## NaSrAs in P-62m
r2SCAN+SOC results
undoped Seebeck coefficient (a, 900 K): -751 μV/K
undoped Seebeck coefficient (c, 900 K): -475 μV/K

## Gd2Mn2O7 in Fd-3m
r2SCAN+U results
other spins edge below the valence band top: 0.25 eV
other spins edge above the conduction band bottom: 1.50 eV